First-principles data

With DFT-HSE06, we obtain for a neutral O vacancy (next to 1 La and 3 Y) in LaYCN2O2 (P3m1) (28-atom cell) a calculated widest gap near the Fermi level of 3.509 eV and a calculated gap between filled and empty levels of 1.524 eV.
With HSE06+D3(BJ), we obtain for a neutral missing gallium atom (site 1 of 3) in In₅Ga₃Se₅S₃ (P3m1) (48-atom cell) a calculated widest gap near the Fermi level of 0.290 eV and a calculated gap between filled and empty levels of 0.000 eV.